Simulation summary

DFT-r2SCAN run on SrMgCuSi2 in I-4m2 finished: ρλ along the worst axis = 22.8 ×10⁻¹⁶ Ω m²
r²SCAN+rVV10 run on NiGa2Se4 in P-3m1 finished: density ρ = 5.42 g/cm3, energy relative to competing phases = -12 meV atom⁻¹, E_coh = 3.72 eV/atom